Computed values

Task: estimate the r2SCAN result for Ca5MgZn (P4/mmm).
Answer: interband part of Im ε(ω) at a photon energy of 3 eV 3.0 and interband part of Im ε(ω) at a photon energy of 5 eV 3.2

Task: estimate the r2SCAN result for SnGa3Ag4Ba2 (P-4m2).
Answer: interband part of Im ε(ω) at a photon energy of 3 eV 5.7 and interband part of Im ε(ω) at a photon energy of 5 eV 5.2

Task: estimate the r2SCAN result for SnInNi2 (Pmm2).
Answer: interband part of Im ε(ω) at a photon energy of 0.5 eV 42, interband part of Im ε(ω) at a photon energy of 0.75 eV 35, interband part of Im ε(ω) at a photon energy of 1 eV 30, interband part of Im ε(ω) at a photon energy of 1.25 eV 33, interband part of Im ε(ω) at a photon energy of 1.5 eV 24 and interband part of Im ε(ω) at a photon energy of 2 eV 11

Q: What does r2SCAN give for CdHo (Pm-3m)?
A: The interband part of Im ε(ω) at a photon energy of 0.5 eV is 5.4, the interband part of Im ε(ω) at a photon energy of 0.75 eV is 6.0, the interband part of Im ε(ω) at a photon energy of 1 eV is 17, the interband part of Im ε(ω) at a photon energy of 1.25 eV is 22, the interband part of Im ε(ω) at a photon energy of 1.5 eV is 21 and the interband part of Im ε(ω) at a photon energy of 2 eV is 16.

Q: What does r2SCAN give for La8CoIr2 (C2/m)?
A: The interband part of Im ε(ω) at a photon energy of 3 eV is 9.6 and the interband part of Im ε(ω) at a photon energy of 5 eV is 6.0.

Q: What does r2SCAN give for RuCrV2 (P4/mmm)?
A: The interband part of Im ε(ω) at a photon energy of 0.5 eV is 32, the interband part of Im ε(ω) at a photon energy of 0.75 eV is 28, the interband part of Im ε(ω) at a photon energy of 1 eV is 31, the interband part of Im ε(ω) at a photon energy of 1.25 eV is 33, the interband part of Im ε(ω) at a photon energy of 1.5 eV is 29 and the interband part of Im ε(ω) at a photon energy of 2 eV is 38.

Q: What does r²SCAN+rVV10 give for La5As4Te (C2/m)?
A: The interband part of Im ε(ω) at a photon energy of 0.5 eV is 0.82, the interband part of Im ε(ω) at a photon energy of 0.75 eV is 0.24, the interband part of Im ε(ω) at a photon energy of 1 eV is 0.15, the interband part of Im ε(ω) at a photon energy of 1.25 eV is 0.21, the interband part of Im ε(ω) at a photon energy of 1.5 eV is 1.6 and the interband part of Im ε(ω) at a photon energy of 2 eV is 7.7.

Task: estimate the r2SCAN result for Sn3Au8La3 (Immm).
Answer: interband part of Im ε(ω) at a photon energy of 0.5 eV 76, interband part of Im ε(ω) at a photon energy of 0.75 eV 64, interband part of Im ε(ω) at a photon energy of 1 eV 53, interband part of Im ε(ω) at a photon energy of 1.25 eV 48, interband part of Im ε(ω) at a photon energy of 1.5 eV 37 and interband part of Im ε(ω) at a photon energy of 2 eV 17